Within optB86b-vdW, orthorhombic La3B2N4 (Immm) is found to have a volume of 14.1 Å³ per atom. Within r2SCAN, Cd2UO5 (C2/c) is found to have a hole Frohlich coupling of 4.43, a hole polaron binding of 247 meV and a mean longitudinal polar phonon of 53 meV. Within r2SCAN+rVV10, the (11-20) face of trigonal ordered Cd0.2Zn0.8S (P3m1) is found to have a surface semilocal electron affinity of 4.00 eV and a surface semilocal ionisation energy of 5.94 eV. Within r2SCAN+rVV10, Pm-3m AuZn(110) on P-4m2 CdZnTe2(100) [zincblende (110)] (remark: this method failed a lab check: work of separation) is found to have a work of separation of 0.946 J/m². CeN (Fm-3m) was studied in r2SCAN, where its reflectance (450 nm) equals 36 %, its reflectance (550 nm) equals 30 %, its reflectance (633 nm) equals 22 % and its reflectance (650 nm) equals 22 %. Within r2SCAN, triclinic Co2Zr13 (P-1) is found to have a calculated band gap of 0.00 eV. Within r2SCAN, tetragonal Sn2InSr (P4/mmm) is found to have a calculated band gap with spin-orbit coupling of 0.00 eV. NZP-type calcium titanium phosphate was studied in HSE06, where its calculated band gap equals 4.64 eV. tetragonal RhCo2V2 (P4/mbm) was studied in r2SCAN, where its resistivity times mean free path along worst axis equals 20.4 ×10⁻¹⁶ Ω m². tetragonal Ga5Cu3Ru (I-4m2) (at 20 gigapascals) was studied in r2SCAN (remark: doubtful), where its density of states within about 0.2 eV of the Fermi level equals 0.366 states/eV per atom. Within PBE0, a W_Hf-O_i pair in monoclinic hafnium oxide (P2_1/c) (remark: the host may rearrange around W_Hf–O_i(-3)) is found to have a binding energy (positive if they attract) (W_Hf(-1) + O_i(-2) → W_Hf–O_i(-3)) of 0.01 eV. tetragonal lithium thioantimonate (I4/mmm) (at 6 gigapascals) was studied in r2SCAN (remark: doubtful: the average over energy may be far from the value at the Fermi level itself, and can even change the other way), where its density of states within about 0.2 eV of the Fermi level equals 0.417 states/eV per atom. Within r2SCAN, AlB2-type YB2 (P6/mmm) is found to have a plasma energy of 5.2 eV, a root mean square Fermi speed of 0.67 ×10⁶ m/s, a states of both spins at Fermi level of 0.28 per eV per atom, an electron phonon coupling lambda of 0.41, a transport electron phonon coupling of 0.47 and a phonon energy below which half of the transport coupling lies of 47 meV. monoclinic CeSbOS2 (P2_1/m) was studied in r2SCAN+rVV10, where its quadrupole coupling size (O) equals 0.338 MHz and its highest NQR line (O) equals 0.096 MHz. Within r2SCAN+rVV10, Fm-3m HfC(100) on F-43m BeTe(110) is found to have a shortest distance across of 1.71 Å and an interface dipole of -1.27 eV. In the lab, Os on Ge shows a Schottky barrier for electrons of 0.4 eV (300 K, n-type). the Ge(111)–Os interface was studied in r2SCAN with HSE06 band edges, where its electron barrier equals 0.335 eV and its hole barrier equals 0.318 eV.